First-principles data

When C$_{5}$H$_{7}$NO in P2$_{1}$/c, #14 is calculated with r2SCAN+rVV10, the ΔE$_{hull}$ is 124 meV atom⁻¹, the cohesive energy is 4.73 eV atom⁻¹ and the calculated density is 1.37 g/cm³.

When CaS$_{3}$O$_{10}$ in P2$_{1}$/c, #14 is calculated with r2SCAN with HSE06 band edges (remark: only lower bounds), the p-type pinning level above the valence band edge is 0.38 eV.

We ran r²SCAN on MgZn$_{2}$MnS$_{4}$ in I$\bar{4}$2m, #121 and found that its minimum zinc–sulfur bond distance d$_{min}$ is 2.35 Å, its minimum manganese–sulfur bond distance d$_{min}$ is 2.41 Å and its minimum magnesium–sulfur bond distance d$_{min}$ is 2.44 Å.

When a F-for-O substitution (F$_{O}$) in Sn$_{2}$O$_{3}$ in R$\bar{3}$, #148 (in the growth regime where the defect forms most readily) is calculated with r2SCAN+rVV10 with HSE06 band edges (remark: further charges may be stable), the defect formation energy E^f for a mid-gap Fermi level is 1.03 eV.

We ran r2SCAN+rVV10 on Ba2GdAg5Se6 in C2/m and found that its valence-band separation E$_{v1}$ − E$_{v2}$ within the VBM spin channel is 0.23 eV.

We ran r2SCAN+SOC on electrons in AgInTeSe in I2$_{1}$2$_{1}$2$_{1}$, #24 (remark: The undoped crystal's own electrons and holes change the coefficient by 10 μV/K or more up to 10¹⁸ per cm³ at 900 K, and the second set's often at heavier doping and lower temperature too. Those values hang on the gap, and on giving electrons and holes the same relaxation time. r2SCAN usually makes a gap too narrow. HSE06 gives these bands a gap of 0.81 eV) and found that its thermoelectric power (TEP) at 600 K with doping of 1e+18 per cubic centimetre is -242 μV K⁻¹ and its thermoelectric power (TEP) at 600 K with doping of 1e+19 per cubic centimetre is -105 μV K⁻¹.

When AuSb$_{2}$F$_{12}$ in P$\bar{1}$, #2 is calculated with HSE06, the computed E$_{gap}$ is 3.22 eV.

We ran HSE06 on the (001) face of RbEr$_{2}$Cu$_{3}$S$_{5}$ in Cmcm, #63 (RbCuS-terminated, with S beneath, from the bulk band edges) (remark: 4f levels left out) and found that its surface electron affinity is 1.99 eV.

We ran r²SCAN on TiCoCuAl in Pmmm, #47 and found that its mean atomic volume is 12.8 Å3/atom.

We ran HSE06 on NaRuO$_{4}$ in I4$_{1}$/a, #88 and found that its mean atomic volume is 14.2 Å3/atom.

When SnTiS$_{2}$Se$_{2}$ in C2, #5 is calculated with PET-OMAD-S (machine-learned potential) (remark: doubtful: it relaxed to a cell whose proportions differ from the given one's by over 8%), the lowest zone-center optical phonon frequency (negative if imaginary) is 29.43 1/cm.

When a Cu-for-Ni substitution (Cu$_{Ni}$) in Hf$_{4}$NiSi in P4/mcc, #124 (substituted fraction x = 1/4) is calculated with r2SCAN+rVV10, the density of electronic states g(E) within roughly 0.4 eV on either side of the Fermi level is 0.897 states/eV per atom.

When MnIr$_{3}$Ga$_{2}$ in P$\bar{3}$m1, #164 is calculated with r²SCAN, the computed E$_{gap}$ is 0.00 eV.

When Pm-3m YMg(100) on R-3 BiI3(0001) is calculated with r2SCAN+rVV10, the shortest film–substrate distance is 2.86 Å and the dipole potential step across the interface is -0.73 eV.

When NbMo2C in Cmcm is calculated with r2SCAN+SOC, the computed E$_{gap}$ is 0.00 eV.

We ran r2SCAN+rVV10 on C$_{12}$H$_{13}$NO$_{6}$ in P$\bar{1}$, #2 and found that its ΔE$_{hull}$ is 159 meV atom⁻¹, its cohesive energy is 4.99 eV atom⁻¹ and its calculated density is 1.57 g/cm³.